Q: What does r²SCAN+rVV10 give for Cs3Rb3Au2(N3)4 (P2/m)?
A: The net magnetic moment is 0.00 μB per formula unit.

Task: estimate the DFT (r2SCAN) result for SrPtAs (#194).
Answer: magnetic moment 0.00 μB per formula unit

Q: What does DFT (r2SCAN) give for FeAgZn₂ (#166)?
A: The total magnetic moment is 0.00 μB per formula unit.

Q: What does DFT (r2SCAN) give for NpCuPO (P4/nmm) (remark: other calculations of this phase find no net moment)?
A: The total magnetic moment per formula unit is 3.05 μB.

Q: What does DFT (r2SCAN) give for CsPd₄As₂ (#65)?
A: The net magnetic moment is 0.00 μB/formula unit.

Q: What does r²SCAN+rVV10 give for InIr₃Te₂S₃ (#19)?
A: The net moment is 0.00 μB/formula unit.

Q: What does MS1 give for Ta₂Ir₅Fe (#38) (remark: another spin order may be lower)?
A: The total magnetic moment per formula unit is 0.80 μB.

Task: estimate the DFT (r2SCAN) result for bismuth orthophosphate (#88).
Answer: net moment 0.00 μB per formula unit

Q: What does r²SCANh give for HfNF (#14)?
A: The net moment is 0.00 μB/formula unit.

Task: estimate the DFT (r2SCAN) result for Sm₃BeAlO₇ (#173) (remark: 4f moments left out).
Answer: net magnetic moment 0.00 μB per formula unit

Task: estimate the TASK result for MnCuZn₆ (#123).
Answer: net moment 3.78 μB per formula unit

Task: estimate the DFT (r2SCAN) result for Fe₃NiAs₄ (#11).
Answer: magnetic moment 0.00 μB/formula unit

Q: What does DFT (r2SCAN) give for Pd3Te2 (P-421m)?
A: The magnetic moment is 0.00 μB/formula unit.

Q: What does DFT-LDA give for LaOs2 (P63/mmc)?
A: The total spin moment is 0.00 μB/formula unit.

Task: estimate the r²SCAN+U result for NaAg₂CrCl₆ (#14).
Answer: total magnetic moment per formula unit 3.0 μB

Q: What does r²SCAN+U give for Li₂Mn(O₂)(PO₄) (#84)?
A: The total magnetic moment is 0.00 μB per formula unit.

Task: estimate the r²SCAN+rVV10 result for SrWO4 (P4/nbm).
Answer: net moment 0.00 μB per formula unit

Task: estimate the DFT (r2SCAN) result for Be11CP6 (R3).
Answer: total magnetic moment 0.00 μB/formula unit

Q: What does HSE06+D3(BJ) give for Sr₂FeO₃Br (#129) (remark: other calculations of this phase find no net moment)?
A: The magnetic moment is 5.00 μB/formula unit.

Q: What does r²SCAN+U give for Fe₈B₁₂O₂₉ (#215)?
A: The total spin moment is 0.00 μB/formula unit.

Q: What does r²SCAN+rVV10 give for BiPtTeCl (Pca21)?
A: The net moment per formula unit is 0.00 μB.

Q: What does hybrid DFT (HSE06) give for LiBeN (#62)?
A: The magnetic moment is 0.00 μB per formula unit.

Task: estimate the DFT (r2SCAN) result for Pd₅AgP (#123).
Answer: magnetic moment 0.00 μB per formula unit

Task: estimate the DFT (r2SCAN) result for Cr₅Ge₃ (#140).
Answer: total magnetic moment 0.00 μB/formula unit